Q: What does DFT-r2SCAN give for YGe3N3 (space group P1)?
A: The formation energy ΔEcp relative to the most competing phases is 90 meV/atom.

Q: What does r²SCAN+rVV10 give for TlHfSe2 (space group R-3m) (remark: with spin-orbit coupling)?
A: The formation energy ΔEcp relative to the most competing phases is 52 meV/atom.

Q: What does DFT-r2SCAN give for TaTiC (space group P-1)?
A: The formation energy ΔEcp relative to the most competing phases is 31 meV/atom and the DOS(EF) is 0.50 per eV per atom.

Task: estimate the DFT-r2SCAN result for WMn2B4 (space group Immm) (remark: with spin-orbit coupling).
Answer: formation energy ΔEcp relative to the most competing phases 43 meV/atom